Crystal & Symmetry & Functional & Result \\
\hline
tetragonal BaCo2GeP & I4mm & r2SCAN & distance to the convex hull 15 meV/atom; crystal binding energy relative to isolated atoms 4.35 eV atom⁻¹; electronic density of states at the Fermi level N(E_F) 0.41 per eV per atom; unrenormalized Sommerfeld coefficient γ_0 4.85 mJ/(mol K²); density 6.41 g/cc \\
ScZr2Co3 & P4/mmm & r2SCAN & distance to the convex hull 6 meV/atom; crystal binding energy relative to isolated atoms 5.26 eV atom⁻¹; electronic density of states at the Fermi level N(E_F) 0.43 per eV per atom; unrenormalized Sommerfeld coefficient γ_0 6.06 mJ/(mol K²); density 6.88 g/cc \\
AgCuSe3 & C2/c & r2SCAN & distance to the convex hull 112 meV/atom; crystal binding energy relative to isolated atoms 2.89 eV atom⁻¹; electronic density of states at the Fermi level N(E_F) 0.39 per eV per atom; unrenormalized Sommerfeld coefficient γ_0 4.55 mJ/(mol K²); density 5.99 g/cc \\
Ta2RhC & R-3m & r2SCAN & distance to the convex hull 114 meV/atom; crystal binding energy relative to isolated atoms 7.82 eV atom⁻¹; electronic density of states at the Fermi level N(E_F) 0.43 per eV per atom; unrenormalized Sommerfeld coefficient γ_0 4.08 mJ/(mol K²); density 14.33 g/cc; DFT+SOC formation energy -0.580 eV atom⁻¹ \\
orthorhombic Ga3GeLa & Cmcm & r2SCAN & distance to the convex hull 84 meV/atom; crystal binding energy relative to isolated atoms 3.73 eV atom⁻¹; electronic density of states at the Fermi level N(E_F) 0.36 per eV per atom; unrenormalized Sommerfeld coefficient γ_0 4.20 mJ/(mol K²); density 6.67 g/cc \\
orthorhombic Ru2Te2Y5 & Cmce & r2SCAN+rVV10 & distance to the convex hull 20 meV/atom; crystal binding energy relative to isolated atoms 5.34 eV atom⁻¹; electronic density of states at the Fermi level N(E_F) 0.41 per eV per atom; unrenormalized Sommerfeld coefficient γ_0 8.73 mJ/(mol K²); density 6.44 g/cc; DFT+SOC formation energy -0.875 eV atom⁻¹ \\
Fe2RhPd3 & Cmmm & r2SCAN & distance to the convex hull 65 meV/atom; crystal binding energy relative to isolated atoms 4.63 eV atom⁻¹; electronic density of states at the Fermi level N(E_F) 0.51 per eV per atom; unrenormalized Sommerfeld coefficient γ_0 7.14 mJ/(mol K²); density 10.49 g/cc \\
CaPdSi & P21/c & r2SCAN & distance to the convex hull 7 meV/atom; crystal binding energy relative to isolated atoms 4.44 eV atom⁻¹; electronic density of states at the Fermi level N(E_F) 0.37 per eV per atom; unrenormalized Sommerfeld coefficient γ_0 2.64 mJ/(mol K²); density 4.93 g/cc \\
Nb2RuB2 & Immm & r2SCAN & distance to the convex hull 76 meV/atom; crystal binding energy relative to isolated atoms 6.95 eV atom⁻¹; electronic density of states at the Fermi level N(E_F) 0.49 per eV per atom; unrenormalized Sommerfeld coefficient γ_0 5.85 mJ/(mol K²); density 8.59 g/cc \\
monoclinic Ba5Sb & C2/m & r2SCAN & distance to the convex hull 82 meV/atom; crystal binding energy relative to isolated atoms 2.60 eV atom⁻¹; electronic density of states at the Fermi level N(E_F) 0.88 per eV per atom; unrenormalized Sommerfeld coefficient γ_0 12.42 mJ/(mol K²); density 3.87 g/cc; DFT+SOC formation energy -0.476 eV atom⁻¹ \\
tetragonal Ba2IrRh3Sb4 & P-4m2 & r2SCAN & distance to the convex hull 48 meV/atom; crystal binding energy relative to isolated atoms 4.49 eV atom⁻¹; electronic density of states at the Fermi level N(E_F) 0.50 per eV per atom; unrenormalized Sommerfeld coefficient γ_0 11.7 mJ/(mol K²); density 9.05 g/cc; DFT+SOC formation energy -0.718 eV atom⁻¹ \\
tetragonal CrRh6Ru & P4/mmm & r2SCAN & distance to the convex hull 22 meV/atom; crystal binding energy relative to isolated atoms 5.36 eV atom⁻¹; electronic density of states at the Fermi level N(E_F) 0.93 per eV per atom; unrenormalized Sommerfeld coefficient γ_0 17.60 mJ/(mol K²); density 11.72 g/cc \\
monoclinic Se5SiY5 & C2/m & r2SCAN+rVV10 & distance to the convex hull 0.0 meV/atom; crystal binding energy relative to isolated atoms 5.62 eV atom⁻¹; electronic density of states at the Fermi level N(E_F) 0.20 per eV per atom; unrenormalized Sommerfeld coefficient γ_0 5.1 mJ/(mol K²); density 5.04 g/cc \\
Hf8RhPd3 & P4/mmm & r2SCAN & distance to the convex hull 1 meV/atom; crystal binding energy relative to isolated atoms 6.26 eV atom⁻¹; electronic density of states at the Fermi level N(E_F) 0.66 per eV per atom; unrenormalized Sommerfeld coefficient γ_0 18.6 mJ/(mol K²); density 13.4 g/cc; DFT+SOC formation energy -0.548 eV atom⁻¹ \\
tetragonal Ag3BaSr2 & P4/mmm & r2SCAN & distance to the convex hull 55 meV/atom; crystal binding energy relative to isolated atoms 2.60 eV atom⁻¹; electronic density of states at the Fermi level N(E_F) 0.79 per eV per atom; unrenormalized Sommerfeld coefficient γ_0 11.22 mJ/(mol K²); density 5.68 g/cc \\
tetragonal HfMn2Nb & I4/mmm & r2SCAN & distance to the convex hull 125 meV/atom; crystal binding energy relative to isolated atoms 4.83 eV atom⁻¹; electronic density of states at the Fermi level N(E_F) 0.50 per eV per atom; unrenormalized Sommerfeld coefficient γ_0 4.72 mJ/(mol K²); density 9.30 g/cc; DFT+SOC formation energy -0.021 eV atom⁻¹ \\
SrPtAuBi2 & P21/m & r2SCAN+rVV10 & distance to the convex hull 84 meV/atom; crystal binding energy relative to isolated atoms 3.92 eV atom⁻¹; electronic density of states at the Fermi level N(E_F) 0.39 per eV per atom; unrenormalized Sommerfeld coefficient γ_0 4.65 mJ/(mol K²); density 11.23 g/cc; DFT+SOC formation energy -0.474 eV atom⁻¹ \\
orthorhombic AsPd2Pt & Cmcm & r2SCAN & distance to the convex hull 65 meV/atom; crystal binding energy relative to isolated atoms 4.45 eV atom⁻¹; electronic density of states at the Fermi level N(E_F) 0.37 per eV per atom; unrenormalized Sommerfeld coefficient γ_0 3.48 mJ/(mol K²); density 12.88 g/cc; DFT+SOC formation energy -0.238 eV atom⁻¹ \\
rhombohedral BaGaRh2 & R-3m & r2SCAN & distance to the convex hull 48 meV/atom; crystal binding energy relative to isolated atoms 4.45 eV atom⁻¹; electronic density of states at the Fermi level N(E_F) 0.78 per eV per atom; unrenormalized Sommerfeld coefficient γ_0 7.32 mJ/(mol K²); density 7.21 g/cc \\
orthorhombic InPd2Pt5 & Pbam & r2SCAN & distance to the convex hull 17 meV/atom; crystal binding energy relative to isolated atoms 5.12 eV atom⁻¹; electronic density of states at the Fermi level N(E_F) 1.15 per eV per atom; unrenormalized Sommerfeld coefficient γ_0 21.68 mJ/(mol K²); density 17.31 g/cc; DFT+SOC formation energy -0.231 eV atom⁻¹ \\
orthorhombic CuMgO4Rh & Imma & r2SCAN & distance to the convex hull 64 meV/atom; crystal binding energy relative to isolated atoms 4.62 eV atom⁻¹; electronic density of states at the Fermi level N(E_F) 0.11 per eV per atom; unrenormalized Sommerfeld coefficient γ_0 1.82 mJ/(mol K²); density 5.65 g/cc \\
orthorhombic CuPt5 & Cmmm & r2SCAN & distance to the convex hull 6 meV/atom; crystal binding energy relative to isolated atoms 5.48 eV atom⁻¹; electronic density of states at the Fermi level N(E_F) 0.89 per eV per atom; unrenormalized Sommerfeld coefficient γ_0 12.66 mJ/(mol K²); density 19.55 g/cc; DFT+SOC formation energy -0.088 eV atom⁻¹ \\
monoclinic CuIn3Sn & C2/m & r2SCAN & distance to the convex hull 92 meV/atom; crystal binding energy relative to isolated atoms 2.83 eV atom⁻¹; electronic density of states at the Fermi level N(E_F) 0.36 per eV per atom; unrenormalized Sommerfeld coefficient γ_0 4.30 mJ/(mol K²); density 7.47 g/cc; DFT+SOC formation energy 0.045 eV atom⁻¹ \\
tetragonal GeLa2Pt4Zn3 & P-4m2 & r2SCAN & distance to the convex hull 40 meV/atom; crystal binding energy relative to isolated atoms 4.80 eV atom⁻¹; electronic density of states at the Fermi level N(E_F) 0.48 per eV per atom; unrenormalized Sommerfeld coefficient γ_0 11.4 mJ/(mol K²); density 11.33 g/cc; DFT+SOC formation energy -0.883 eV atom⁻¹ \\
RhAuGa4 & Imma & r2SCAN & distance to the convex hull 33 meV/atom; crystal binding energy relative to isolated atoms 3.74 eV atom⁻¹; electronic density of states at the Fermi level N(E_F) 0.35 per eV per atom; unrenormalized Sommerfeld coefficient γ_0 4.86 mJ/(mol K²); density 9.05 g/cc; DFT+SOC formation energy -0.378 eV atom⁻¹ \\
tetragonal MoNb2Rh & P4/mmm & r2SCAN & distance to the convex hull 25 meV/atom; crystal binding energy relative to isolated atoms 6.26 eV atom⁻¹; electronic density of states at the Fermi level N(E_F) 0.78 per eV per atom; unrenormalized Sommerfeld coefficient γ_0 7.32 mJ/(mol K²); density 9.78 g/cc \\
tetragonal Ga4PdSr2Zn3 & P-4m2 & r2SCAN & distance to the convex hull 41 meV/atom; crystal binding energy relative to isolated atoms 2.82 eV atom⁻¹; electronic density of states at the Fermi level N(E_F) 0.43 per eV per atom; unrenormalized Sommerfeld coefficient γ_0 10.2 mJ/(mol K²); density 6.23 g/cc \\
orthorhombic PTa2Ti & Cmcm & r2SCAN & distance to the convex hull 44 meV/atom; crystal binding energy relative to isolated atoms 6.72 eV atom⁻¹; electronic density of states at the Fermi level N(E_F) 0.48 per eV per atom; unrenormalized Sommerfeld coefficient γ_0 4.48 mJ/(mol K²); density 11.29 g/cc; DFT+SOC formation energy -0.732 eV atom⁻¹ \\
cubic IrNbRuZn & F-43m & r2SCAN & distance to the convex hull 0.0 meV/atom; crystal binding energy relative to isolated atoms 5.84 eV atom⁻¹; electronic density of states at the Fermi level N(E_F) 0.05 per eV per atom; unrenormalized Sommerfeld coefficient γ_0 0.52 mJ/(mol K²); density 12.78 g/cc; DFT+SOC formation energy -0.500 eV atom⁻¹ \\
hexagonal CrNiP2 & P6_3/mmc & r2SCAN & distance to the convex hull 106 meV/atom; crystal binding energy relative to isolated atoms 4.16 eV atom⁻¹; electronic density of states at the Fermi level N(E_F) 0.40 per eV per atom; unrenormalized Sommerfeld coefficient γ_0 3.76 mJ/(mol K²); density 5.72 g/cc \\
Ti3TaN & Pm-3m & r2SCAN & distance to the convex hull 77 meV/atom; crystal binding energy relative to isolated atoms 6.16 eV atom⁻¹; electronic density of states at the Fermi level N(E_F) 0.52 per eV per atom; unrenormalized Sommerfeld coefficient γ_0 6.10 mJ/(mol K²); density 7.79 g/cc; DFT+SOC formation energy -0.801 eV atom⁻¹ \\
tetragonal Bi4Pd5 & I4/m & r2SCAN & distance to the convex hull 71 meV/atom; crystal binding energy relative to isolated atoms 3.51 eV atom⁻¹; electronic density of states at the Fermi level N(E_F) 0.51 per eV per atom; unrenormalized Sommerfeld coefficient γ_0 10.80 mJ/(mol K²); density 10.97 g/cc; DFT+SOC formation energy -0.164 eV atom⁻¹ \\